Compound & Space group & Theory & Result \\
\hline
monoclinic Sc$_4$NbTe$_4$ & C2/m, monoclinic & GGA-PBEsol & volume of the conventional unit cell 443.9 Å³; number of formula units Z 2 \\
trigonal Pt$_2$NiCuAl$_6$ & P3m1, trigonal & EAM (force field) & volume of the conventional unit cell 158.4 Å³; number of formula units Z 1 \\
trigonal Pb$_2$CdS$_2$Se & P3m1, trigonal & PBE+U & volume of the conventional unit cell 154.3 Å³; number of formula units Z 1 \\
monoclinic Sc$_5$SeS$_5$ & C2/m, monoclinic & r²SCAN & volume of the conventional unit cell (22 atoms) 429.4 Å³; volume per atom 19.52 Å³ \\
trigonal CaScAu$_2$Pb$_2$ & P$\bar{3}$m1, trigonal & HSE06 & volume of the conventional unit cell (6 atoms) 145.6 Å³ \\
monoclinic Mg$_2$Pd$_3$Sn & C2/m, monoclinic & HSE06 & volume of the conventional unit cell 197.4 Å³; number of formula units Z 2; volume per atom 16.45 Å³ \\
tetragonal BaAg$_2$InSe$_4$ & I$\bar{4}$2m, tetragonal & GGA-PBEsol & volume of the conventional unit cell 420.1 Å³; number of atoms in the cell 16 \\
trigonal lanthanum scandate & P3m1, trigonal & GGA-PBEsol & volume of the conventional unit cell (5 atoms) 67.81 Å³ \\
rhombohedral NaAg$_2$BiBr$_6$ & R3, rhombohedral & GGA-PBEsol & volume of the conventional unit cell (hexagonal axes, Z = 3) 872.4 Å³ \\
orthorhombic Ta$_2$W & Fmmm, orthorhombic & EAM (force field) & volume of the conventional unit cell (Z = 4) 205.9 Å³; volume per atom 17.16 Å³ \\
trigonal Pb$_5$C$_3$Ge$_2$ & P3m1, trigonal & SCAN & volume of the conventional unit cell 238.2 Å³; number of formula units Z 1 \\
orthorhombic SrLaCuSe$_2$S & Cmcm, orthorhombic & r2SCAN+rVV10 & volume of the conventional unit cell 595.2 Å³; number of atoms in the cell 24 \\
Ba4LaTiNb3O15 & P3m1 & r²SCAN & volume of the conventional unit cell (24 atoms) 329.3 Å³ \\
Al2S3 & R-3c & GGA-PBE & volume of the conventional unit cell (hexagonal axes) 527.5 Å³; number of atoms in the cell 30; volume per atom 17.58 Å³ \\
monoclinic Pt$_2$AuCrO$_6$ & C2/m, monoclinic & r2SCAN+U & volume of the conventional unit cell (20 atoms) 294.8 Å³; volume per atom 14.74 Å³ \\
tetragonal Ca$_2$AlTaO$_6$ & I4/m, tetragonal & LDA & volume of the conventional unit cell (Z = 2) 215.6 Å³; volume per atom 10.78 Å³ \\